Within r²SCAN+rVV10, ZnSnSbP [Cc] (temperature: 600 K) is found to have a lattice thermal conductivity of 5.9 W/(m K), an isotopically pure lattice thermal conductivity of 6.1 W/(m K), a lattice thermal conductivity in 100 nm grains of 3.2 W/(m K), a lattice thermal diffusivity of 3.9 mm²/s, an isochoric heat capacity of 1.54 MJ/(m³ K) and a heat capacity weighted anharmonic linewidth percent of frequency of 1.4.